Computed values

Crystal & Symmetry & Case & Theory & Remark & Result \\
\hline
B3 AlP & - & - & r2SCAN + SOC & - & electrical conductivity per relaxation time σ/τ of the undoped material at 900 K 9.9e-05 ×10¹⁸ per Ω m s \\
Al$_x$Ti$_{1-x}$N (x = 0.875) & #186 & random solid solution & r2SCAN & - & atomic volume 11 Å^3/atom \\
ZnInGaO4 & R3m & Ti on In's site & r2SCAN with HSE06 band edges & further charges may be stable & ε(0/+1) − E$_v$ 2.80 eV; E$_c$ − ε(0/+1) 0.21 eV \\
X2-Er$_2$SiO$_5$ & - & - & r2SCAN & - & electron band mass 0.52 m_0 \\
orthorhombic perovskite ZrSrO$_3$ & #62 & zirconium 3d core state, reference: zirconium, in space group 194 & r2SCAN & - & binding energy relative to the valence band maximum 178.95 eV; core-level binding energy shift 0.15 eV; initial-state shift -2.07 eV; screening contribution to the core-level shift 2.22 eV \\
copper aluminum telluride (CuAlTe$_2$) & #122 & - & MACE-MPA-0+D3(BJ) (machine-learned potential) & - & frequency of the lowest Γ-point optical mode (negative values denote imaginary frequencies) 53.74 1/cm \\
PrRh3C & Pm-3m & - & r2SCAN + SOC & The undoped crystal's own electrons and holes change the coefficient by 10 μV/K or more up to 10²¹ per cm³ at 300 K, up to 10²¹ at 600 K and up to 10²¹ at 900 K, and the second set's often at heavier doping and lower temperature too. Those values, of which some even have their sign reversed, hang on the overlap, and on giving electrons and holes the same relaxation time. r2SCAN can close a real gap. In the DFT code and without spin-orbit coupling, HSE06 gives these bands no gap & electrical conductivity per relaxation time σ/τ of the undoped material at 300 K 150 ×10¹⁸ per Ω m s; electrical conductivity per relaxation time σ/τ of the undoped material at 600 K 150 ×10¹⁸ per Ω m s; electrical conductivity per relaxation time σ/τ of the undoped material at 900 K 150 ×10¹⁸ per Ω m s \\
intermetallic Ca$_2$Ag$_6$Ga$_3$ & #189 & - & r2SCAN & - & average net Bader charge per Ca atom 1.42 e; average net Bader charge per Ag atom -0.39 e; average net Bader charge per Ga atom -0.16 e \\
intermetallic Pd$_2$Ag$_5$ & #12 & - & r2SCAN & - & second-order elastic constant C$_{44}$ 55.9 GPa; second-order elastic constant C$_{55}$ 33.2 GPa; second-order elastic constant C$_{66}$ 55.5 GPa; second-order elastic constant C$_{15}$ -18.4 GPa; second-order elastic constant C$_{25}$ -0.7 GPa; second-order elastic constant C$_{35}$ 18.6 GPa \\
tantalum cobalt aluminum antimonide (Ta$_2$Co$_2$AlSb) & #122 & - & r2SCAN & - & Ta c-axis RMS displacement at 298 K 0.055 Å; root-mean-square displacement of tantalum perpendicular to the c axis at 298 K 0.055 Å; Co c-axis RMS displacement at 298 K 0.057 Å; root-mean-square displacement of cobalt perpendicular to the c axis at 298 K 0.056 Å; Al c-axis RMS displacement at 298 K 0.064 Å; root-mean-square displacement of aluminum perpendicular to the c axis at 298 K 0.067 Å \\
intermetallic Zr$_2$AuZn$_3$ & #69 & - & r2SCAN & - & abs(m$_{spin}$) on Zr (SOC) 0.25 μ_B \\
AuLaCaSSe$_2$ & #63 & - & PBEsol & - & theoretical density 6.564 g/cm3; nearest-neighbor distance averaged over all atoms 2.676 Å; cell length a 4.081 Å; lattice parameter b 13.16 Å; unit cell dimension c 10.67 Å; average Au-site bond length (4 nearest neighbors) 2.564 Å \\
half-Heusler SnNiTi & #216 & - & PET-OMat (a learned potential that was trained on PBE), at its own relaxed structure and not DFT's & - & ΔE$_f$ -0.5 eV/atom \\
iridium silicide (IrSi$_2$) & #140 & - & PET-OMat-S (machine-learned potential) & without LO-TO splitting & highest Γ-point phonon frequency 445 1/cm \\
LaPdScS3 & P21/m & - & r2SCAN & - & n(La 5d) per atom summed over filled states 1.8; n(La 4f) per atom summed over filled states 0.2; occupied La 4f band center relative to the Fermi level -2.83 eV; n(Pd 4d) per atom summed over filled states 9.2; occupied Pd 4d band center relative to the Fermi level -2.90 eV; n(Sc 3d) per atom summed over filled states 1.7 \\
barium palladium sulfide (Ba$_3$Pd$_2$S) & #65 & - & r2SCAN & - & atomic volume 32 Å^3/atom \\
AlAsO3 & Pnma & - & HSE06 & - & theoretical VBM–CBM gap 4.8 eV \\
intermetallic Ba$_2$Ag$_3$Al$_5$ & #72 & - & r2SCAN & - & shear modulus 26.2 GPa; E 67.9 GPa; transverse contraction ratio 0.30; theoretical density 5.15 g/cm3; bulk modulus B 55.9 GPa; universal anisotropy index A^U 0.77 \\
CoCO3 & Pnma & - & r2SCAN+U & - & phonon free energy at 50 K 105 meV per atom; phonon free energy at 100 K 104 meV per atom; phonon free energy at 200 K 97 meV per atom; phonon free energy at 298 K 84 meV per atom; phonon free energy at 600 K 14 meV per atom; phonon free energy at 1000 K -128 meV per atom \\
calcium silver silicide (CaAgSi$_2$) & #62 & - & r2SCAN & - & real part of the relative permittivity at 633 nm 5.6; absorptive part ε$_2$ of the complex permittivity for 633 nm light 13 \\
sodium manganese chromium selenide (Na$_3$MnCr$_3$Se$_8$) & #166 & - & r2SCAN & - & EFG tensor eigenvalue V$_{zz}$ for Na -0.38 ×10²¹ V/m²; electric field gradient asymmetry η at the sodium nucleus 0.03; Na quadrupolar coupling magnitude 0.967 MHz; highest NQR transition frequency for Na 0.484 MHz; EFG tensor eigenvalue V$_{zz}$ for Mn 0.86 ×10²¹ V/m²; electric field gradient asymmetry η at the manganese nucleus 0.00 \\
Th(110)/MgSiN$_2$(010) stack & - & - & r2SCAN+rVV10 with HSE06 band edges & this method failed a lab check: a barrier's change between two metals on one substrate & Schottky barrier to the conduction band 2.49 eV; Schottky barrier to the valence band 3.10 eV \\
intermetallic HfAu$_3$ & #59 & - & r2SCAN & - & ρ(300 K) 21 μΩ cm \\
PtSn$_2$(111)/CaTiO$_3$(010) stack & - & - & r2SCAN+rVV10 with HSE06 band edges & this method failed a lab check: a barrier's change between two metals on one substrate & Schottky barrier to the conduction band 0.55 eV; Schottky barrier to the valence band 3.38 eV \\